DFT results

La2RhPd3Ge4 [P-4m2] / DFT-r2SCAN / mean atoms-in-molecules (AIM) basin volume for La 21.4 Å^3 / mean atoms-in-molecules (AIM) basin volume for Rh 20.0 Å^3 / mean atoms-in-molecules (AIM) basin volume for Pd 20.0 Å^3 / mean atoms-in-molecules (AIM) basin volume for Ge 17.4 Å^3
Ca2ZnO3 [Cmc21] / SevenNet-l3i5+D3(BJ) (machine-learned potential) / polycrystalline shear modulus in the Voigt-Reuss-Hill approximation 30.09 GPa / aggregate Young's modulus Y (VRH) 81.51 GPa / Poisson's ratio (Hill) 0.354 / v_L (polycrystal) 6.064 km/s / transverse elastic wave velocity in the polycrystal 2.880 km/s / θ_D^el 393.2 K
Mo2F [P-3m1] / DFT-r2SCAN / calculated band-gap energy 0.00 eV
Y2Fe17C3 [R-3m], neutral carbon vacancy, C-rich limit / DFT-r2SCAN / ΔE_f without atomic relaxation 0.52 eV / change in net magnetisation 0.6 μB
TiCuAu [I4mm] / DFT-r2SCAN / 3d orbital population per Ti atom (occupied states) 3.0 / DOS-weighted average of E − E_F over occupied Ti 3d states -2.19 eV / 3d orbital population per Cu atom (occupied states) 9.7 / DOS-weighted average of E − E_F over occupied Cu 3d states -3.40 eV / 5d orbital population per Au atom (occupied states) 9.6 / DOS-weighted average of E − E_F over occupied Au 5d states -5.69 eV
Li2GeO3 [Cmc21], interstitial H, in the growth that favours it most / r2SCAN with HSE06 band edges / ΔE_f(q = +1) with the Fermi energy at the VBM -2.12 eV / ΔE_f(q = -1) with the Fermi energy at the VBM 6.64 eV
Cu3VTe2Se2 [Cmm2] / r2SCAN+rVV10 / crystallographic density D_x 5.88 g/cm3 / energy above the lowest-energy combination of other phases 2 meV atom⁻¹ / cohesive energy 3.86 eV atom⁻¹
TlCdVBr6 [C2] / r2SCAN+U+rVV10 / main component V_zz of the EFG tensor at Tl -2.99 ×10²¹ V/m² / η_Q(Tl) 0.43 / main component V_zz of the EFG tensor at Cd 1.56 ×10²¹ V/m² / η_Q(Cd) 0.69 / main component V_zz of the EFG tensor at V 6.31 ×10²¹ V/m² / η_Q(V) 0.88
rhombohedral GeSe [R3m] / HSE06 with spin-orbit coupling where it matters, averaged at 300 K, over all directions / average effective mass of holes with the HSE06 hybrid functional 0.25 m0
Bi25GaO39 [P1], nitrogen on the oxygen site, 1a site (0.32, 0.53, 0.42), most favorable growth conditions for the defect / r2SCAN with HSE06 band edges / ΔE_f(q = +1) with the Fermi energy at the VBM 2.93 eV / ΔE_f(q = 0) with the Fermi energy at the VBM 3.43 eV / ΔE_f(q = -1) with the Fermi energy at the VBM 4.40 eV
Zr2IrP [P21/m] / DFT-r2SCAN / Im ε_inter at ħω = 0.5 eV 65 / Im ε_inter at ħω = 0.75 eV 35 / Im ε_inter at ħω = 1 eV 21 / Im ε_inter at ħω = 1.25 eV 21 / Im ε_inter at ħω = 1.5 eV 23 / Im ε_inter at ħω = 2 eV 17
Fe4CoSiB2 [I4/mcm] / DFT-r2SCAN / 3d orbital population per Fe atom (occupied states) 6.8 / DOS-weighted average of E − E_F over occupied Fe 3d states -3.03 eV / 3d orbital population per Co atom (occupied states) 7.8 / DOS-weighted average of E − E_F over occupied Co 3d states -2.93 eV / 3p orbital population per Si atom (occupied states) 3.2 / DOS-weighted average of E − E_F over occupied Si 3p states -4.83 eV
RhSnTe [P21/c], conduction-band electrons / r2SCAN with spin–orbit coupling (remark: The undoped crystal's own electrons and holes change the coefficient by 10 μV/K or more up to 10¹⁸ per cm³ at 300 K, up to 10¹⁹ at 600 K and up to 10²⁰ at 900 K, and the second set's often at heavier doping and lower temperature too. Those values, of which some even have their sign reversed, hang on the gap, and on giving electrons and holes the same relaxation time. r2SCAN usually makes a gap too narrow. HSE06 gives these bands a gap of 0.49 eV) / Seebeck coefficient S at T = 900 K and doping concentration 1e+18 cm⁻³ 12 μV K⁻¹ / Seebeck coefficient S at T = 900 K and doping concentration 1e+19 cm⁻³ -42 μV K⁻¹ / Seebeck coefficient S at T = 900 K and doping concentration 1e+20 cm⁻³ -246 μV K⁻¹ / Seebeck coefficient S at T = 900 K and doping concentration 1e+21 cm⁻³ -140 μV K⁻¹
Ca2AgN(110) slab [Cmcm], 10.4 Å thick layer / DFT-HSE06 / work function 2.49 eV
MnFe6B2 [Immm] / r2SCAN with spin–orbit coupling / spin magnetisation 2.21 T
Be2PN3 [Cmc21], manganese on the beryllium site / r2SCAN with HSE06 band edges / (-2/-3) defect level above the top of the valence band 6.14 eV / (-2/-3) defect level below the bottom of the conduction band 0.19 eV
Ba2CdBi2 [Cmc21] / DFT-HSE06 / formation energy -0.93 eV atom⁻¹
SrPt6Au6 [Immm] / DFT-r2SCAN / electronic density of states N(E_F) with SO coupling 0.55 per eV per atom
Mg2Pt4Ga3 [Cmce] / DFT-r2SCAN / calculated energy gap including spin-orbit interaction 0.00 eV
YCuS2 [Pnma] / DFT-r2SCAN / formation energy -1.63 eV atom⁻¹
CaGe4O9 [C2], antisite germanium on the calcium sublattice, under the most favorable growth conditions for the defect / r2SCAN with HSE06 band edges / ΔE_f(q = +2) with the Fermi energy at the VBM -2.26 eV / ΔE_f(q = +1) with the Fermi energy at the VBM -0.44 eV / ΔE_f(q = 0) with the Fermi energy at the VBM 1.41 eV
α-BiB3O6 [C2] / DFT-r2SCAN (remark: signs depend on the cell's orientation) / linear EO (Pockels) coefficient r61 -3.49 pm/V / linear EO (Pockels) coefficient r12 -2.40 pm/V / linear EO (Pockels) coefficient r41 2.10 pm/V / linear EO (Pockels) coefficient r22 -2.10 pm/V / linear EO (Pockels) coefficient r63 1.91 pm/V / linear EO (Pockels) coefficient r32 -1.40 pm/V
Ba3Sc2Cr2As2O5 [I4/mmm], neutral Cr vacancy, Cr-rich / DFT-r2SCAN / ΔE_f without atomic relaxation 1.46 eV / change in net magnetisation 2.6 μB
BeZn3Se4 [P-43m] / DFT-PBEsol / calculated E_g (direct) 1.860 eV
Ir2CuGa [Fm-3m] / DFT-r2SCAN / Im ε_inter at ħω = 0.5 eV 43 / Im ε_inter at ħω = 0.75 eV 43 / Im ε_inter at ħω = 1 eV 22 / Im ε_inter at ħω = 1.25 eV 17 / Im ε_inter at ħω = 1.5 eV 10 / Im ε_inter at ħω = 2 eV 13
LuPd(111) covered by MnPt(110) / r2SCAN+rVV10 / interface separation energy 3.13 J m⁻² / shortest interatomic distance across the interface 2.56 Å / CPD 0.55 eV
Co3PdSb8 [P2/m] / DFT-r2SCAN / C46 -4.3 GPa
Y2Sc6Zr [P-62m] / DFT-r2SCAN / NN Sc–Zr separation 3.07 Å / NN Y–Sc separation 3.21 Å
Y3RuAl3Sn2 [P-62m] / PBEsol+DMFT / calculated band-gap energy 0.00 eV
C14H22N2NiO4S4 [P-1] / r2SCAN+rVV10 / ΔE_hull 131 meV atom⁻¹ / cohesive energy 4.50 eV atom⁻¹ / crystallographic density D_x 1.69 g/cm3
RbGaSnTe4 [P4/nbm] / r2SCAN+rVV10 / B_0 14 GPa
K2O2 [Cmce], electrons / r2SCAN with spin–orbit coupling / (S²σ/τ)_max at room temperature 9.2 ×10¹⁰ W/(m K² s) / (S²σ/τ)_max at T = 600 K 24 ×10¹⁰ W/(m K² s) / (S²σ/τ)_max at T = 900 K 38 ×10¹⁰ W/(m K² s)